Compound, Symmetry, Method, Shortest Ge–Ge distance [Å], Shortest Sn–Sn distance [Å], Minimum zirconium–germanium bond distance d_min [Å]
orthorhombic GeSnZr, No. 63, r2SCAN meta-GGA, 2.66, 2.83, 2.90